DFT results

Compound; Symmetry; Theory; Remark; Result
lanthanum titanium arsenide LaTiAs; P4/nmm; DFT (r2SCAN); -; "unit cell volume 136.2 Å³; number of atoms in the cell 6"
Mo2SeS3; Cm; PBE+D3(BJ); -; "unit cell volume 429.3 Å³; number of formula units Z 4"
BC9N2Br2Cl5F2; P-1; r2SCAN+rVV10; -; "unit cell volume 680.4 Å³; number of atoms in the cell 42"
Hf-Nb-Cr compound HfNbCr4; F-43m; DFT (PBEsol); -; unit cell volume (Z = 4) 333.6 Å³
Fe-Pt-Ni compound FePtNi; P3m1; PET-OMat-S (machine-learned potential); -; "unit cell volume 39.12 Å³; number of atoms in the cell 3"
magnesium tin oxide MgSnO2; Imma; r2SCAN+D3(BJ); -; unit cell volume (Z = 4) 260.5 Å³
SrV2O(PO4)2; Pnma; r2SCAN+U; -; "unit cell volume (56 atoms) 704.5 Å³; volume per atom 12.58 Å³"
tantalum cobalt sulfide TaCo3S4; P-43m; MACE-MPA-0 (machine-learned potential); not the ground state; "unit cell volume 141.8 Å³; number of formula units Z 1; volume per atom 17.73 Å³"
barium zirconium titanium oxide Ba3ZrTi2O9; Cmmm; MACE-MPA-0+D3(BJ) (machine-learned potential); -; "unit cell volume 408.4 Å³; number of formula units Z 2"
manganese bismuth phosphide Mn6Bi2P; P-62m; SCAN+rVV10; -; "unit cell volume 152.7 Å³; number of formula units Z 1"
β-Ge3N4; P63/m; PET-MAD-S 1.6 (machine-learned potential); -; "unit cell volume 172.3 Å³; number of atoms in the cell 14"
titanium vanadium sulfide TiVS4; P2/m; r2SCAN+D3(BJ); -; "unit cell volume 108.9 Å³; number of formula units Z 1"
hafnium tantalum carbide HfTa2C2; Immm; r2SCAN+D3(BJ); -; unit cell volume (Z = 2) 135.4 Å³
Cr2Cd2C; P-3m1; DFT (r2SCAN); -; "unit cell volume (5 atoms) 73.90 Å³; volume per atom 14.78 Å³"
GeTiSe4; Cmmm; DFT (PBE); -; "unit cell volume (12 atoms) 284.7 Å³; volume per atom 23.72 Å³"
nickel platinum silicide NiPt3Si; Pmma; DFT (r2SCAN); -; unit cell volume (Z = 2) 145.1 Å³
SnZnSeTe; R3m; DFT (PBEsol); -; "unit cell volume (hexagonal axes) 292.0 Å³; number of atoms in the cell 12"
tantalum iron phosphide TaFeP; F-43m; DFT (r2SCAN); -; "unit cell volume 168.6 Å³; number of formula units Z 4"
tantalum tin selenide TaSnSe4; P2/m; HSE06+D3(BJ); -; "unit cell volume 139.7 Å³; number of formula units Z 1"
Rh5Ag; Cmmm; DFT-LDA; -; "unit cell volume 165.6 Å³; number of formula units Z 2; volume per atom 13.80 Å³"
Ir2CuZn; P4mm; MACE-MPA-0 (machine-learned potential); -; unit cell volume (4 atoms) 54.79 Å³
Pd2Au; Cmcm; EAM (force field); -; "unit cell volume 185.5 Å³; number of atoms in the cell 12"
quartz (silicon(IV) oxide); P3_221; SevenNet-0 (machine-learned potential); -; unit cell volume (Z = 3) 120.3 Å³
ordered Mo0.5W0.5O3; P-1; PET-OMat-S (machine-learned potential); -; "unit cell volume (16 atoms) 224.5 Å³; volume per atom 14.03 Å³"
MgSi2B12; Aem2; DFT (r2SCAN); -; "unit cell volume 563.4 Å³; number of atoms in the cell 60"
La-Ag-Sn compound LaAg2Sn2; I4/mmm; DFT (PBEsol); -; "unit cell volume 237.9 Å³; number of formula units Z 2"
YOI; R-3m; PET-OMAD-S+D3(BJ) (machine-learned potential); -; unit cell volume (hexagonal axes, 18 atoms) 391.4 Å³
Ta2NbAu6Ga3; Cmmm; DFT (r2SCAN); -; "unit cell volume (24 atoms) 410.0 Å³; volume per atom 17.08 Å³"
elemental sulfur (S); C222_1; MACE-MPA-0+D3(BJ) (machine-learned potential); doubtful: it relaxed to a cell whose proportions differ from the given one's by over 8%; "unit cell volume 210.6 Å³; number of atoms in the cell 8"
CaCN2; R-3m; DFT (r2SCAN); -; unit cell volume (hexagonal axes, Z = 3) 173.5 Å³
PbZn4Te2Se3; Cm; PET-OMAD-S (machine-learned potential); -; "unit cell volume 535.8 Å³; number of atoms in the cell 20; volume per atom 26.79 Å³"
C13H9N5Cl2; P-1; r2SCAN+D4; -; "unit cell volume 636.8 Å³; number of formula units Z 2"